Simulation summary

Formula, Symmetry, System, Method, Remark, Result
AgCl6RbTe, "P312, no. 149", -, r2SCAN+rVV10, -, average volume of rubidium atoms by Bader partitioning 29.0 Å³; average volume of silver atoms by Bader partitioning 19.7 Å³; average volume of tellurium atoms by Bader partitioning 17.3 Å³; average volume of chlorine atoms by Bader partitioning 33.9 Å³
Cl7CsTi2, "P2_1/m, no. 11", -, r2SCAN+U+rVV10 shifted to the HSE06 gap, -, "E_onset (direct absorption, α = 1/μm) 2.81 eV; calculated absorption onset energy minus bandgap 0.00 eV; E_onset (direct absorption, α = 10/μm) 4.60 eV; α at 589 nm (direct transitions only) 0.00 per μm; ideal solar cell efficiency for a 0.5 μm thick absorber with direct absorption only 3.4 %"
Na2RhSr6, "Fm-3m, no. 225", -, DFT (r2SCAN), -, plasma frequency 2.56 eV; root mean square (RMS) electron velocity on the Fermi surface 4.83 ×10⁵ m/s; figure of merit ρ_0λ 39.4 ×10⁻¹⁶ Ω m²; spin polarization P of the electric current 13 %
Fe3GeC, Cmcm, -, DFT (r2SCAN), -, heat of formation 0.1 eV atom⁻¹
Mg3PdZn, C2/m, -, DFT (r2SCAN), -, minimum Zn–Zn interatomic distance 2.62 Å; Mg–Pd nearest-neighbor distance 2.66 Å
C5H6FN3O3, "P2_1/m, no. 11", -, r2SCAN+rVV10, -, G-modulus 7.4 GPa; Young's modulus 19.7 GPa; Poisson's ratio 0.32; density 1.75 g cm⁻³; bulk modulus 14.7 GPa; universal anisotropy factor A_U 19
CaSc2Se4, "P2/m, no. 10", temperature: 600 K, r2SCAN+rVV10, -, phonon frequency below which 50% of the heat is carried 68 cm⁻¹; phonon frequency below which 90% of the heat is carried 155 cm⁻¹
Al6TaV, "P4/mmm, no. 123", "Al-site Ge (Ge(Al)) (next to 8 Al and 4 V), 8.33% Ge-doped", PBEsol+DMFT, -, largest long-lived d-shell local moment in the paramagnetic state 0.503 μB; largest instantaneous d-electron local moment 1.933 μB
Nb3Si4Ti3, "Amm2, no. 38", "neutral Si-site vacancy (V(Si)) (site 3 of 3), 30-atom supercell", mBEEF, -, average DOS within approximately ±0.4 eV of the Fermi level 0.558 states/eV per atom
Hf2S3Se, "P-3m1, no. 164", -, r2SCAN+SOC, "The undoped crystal's own electrons and holes change the coefficient by 10 μV/K or more up to 10¹⁸ per cm³ at 900 K, and the second set's often at heavier doping and lower temperature too. Those values hang on the gap, and on giving electrons and holes the same relaxation time. r2SCAN usually makes a gap too narrow. HSE06 gives these bands a gap of 1.44 eV", undoped electrical conductivity over relaxation time at 600 K 0.00039 ×10¹⁸ per Ω m s; undoped electrical conductivity over relaxation time at 900 K 0.020 ×10¹⁸ per Ω m s
S4Ti2V, "C2/m, no. 12", -, DFT (r2SCAN), -, bulk modulus B 81 GPa
AlBr4, "P-1, no. 2", "neutral H in an interstitial position (H(i)), 30-atom supercell", PBE0-1/3, -, calculated widest band gap in the vicinity of the Fermi level 4.775 eV; calculated HOMO-LUMO gap 4.775 eV; total magnetic moment per cell 1 μB
Cr2NiIr2, C2/m, -, DFT (r2SCAN), -, mean atomic volume 13 Å³ per atom
4H-CSi, -, Si-site P neighboring O in an interstitial position (P(Si)–O(i)), hybrid DFT (HSE06), at or just beyond a band edge in HSE06, (2+/+) level relative to the valence band maximum -0.02 eV; (2+/+) level's depth below the conduction band minimum 3.16 eV
CuO4Y2, "Cmce, no. 64", -, DFT (r2SCAN), -, E_hull 19 meV per atom; cohesive energy (E_coh) 6.32 eV atom⁻¹; density 5.80 g cm⁻³
Co3Fe, "P2_1/m, no. 11", -, DFT (r2SCAN), -, electronic density of states at the Fermi level N(E_F) 0.76 per eV per atom
Au2Pd3Pt, "P4/mmm, no. 123", -, DFT (r2SCAN), -, imaginary dielectric function ε_2 (interband only) at 0.5 eV 87; imaginary dielectric function ε_2 (interband only) at 0.75 eV 65; imaginary dielectric function ε_2 (interband only) at 1 eV 41; imaginary dielectric function ε_2 (interband only) at 1.25 eV 31; imaginary dielectric function ε_2 (interband only) at 1.5 eV 25; imaginary dielectric function ε_2 (interband only) at 2 eV 17
MgPd4Sb2Sr, "R-3m, no. 166", -, DFT (r2SCAN), -, strontium electric field gradient (V_zz) -1.50 ×10²¹ V/m²; EFG asymmetry (Sr) 0.00; magnitude of C_Q(Sr) 11.1 MHz; highest-frequency Sr NQR line 1.85 MHz; magnesium electric field gradient (V_zz) -0.07 ×10²¹ V/m²; EFG asymmetry (Mg) 0.00
2H-Se2W, -, Se-site C (C(Se)), r2SCAN+rVV10 with HSE06 band edges, further charges may be stable, "ZPL for capture of a valence-band hole (initial charge state -1) 0.80 eV; reorganisation energy λ for hole capture by a centre of charge -1 0.05 eV; peak photon energy emitted if hole capture by the -1 charge state is radiative 0.75 eV; spectral width of the emission at T = 300 K (h⁺ capture, initial q = -1) 0.12 eV"
Ir(111)/CaSnO3(001) (orthorhombic perovskite structure) stack, -, -, r2SCAN+rVV10 with HSE06 band edges, -, Schottky barrier to the conduction band 1.22 eV
GaIn3Mg2O8, "R-3m, no. 166", -, r2SCAN+D4, -, ε_s 9
At3GeRb, "P2_1/m, no. 11", -, r2SCAN+rVV10, -, astatine 6p occupation number per atom 5.3; mean energy of the filled astatine 6p states measured from the valence band edge -1.71 eV
Ag2CdSnTe3Se, Cm, (010) surface, RPBE, relaxed again to a volume 10% larger than its try's, adsorption energy of atomic carbon at the GGA-RPBE level 4.68 eV
AlAsO3, R-3, -, r2SCAN+D4, -, exfoliation energy normalised by in-plane area 14.7 meV Å⁻²; exfoliation energy without dispersion correction 2.2 meV Å⁻²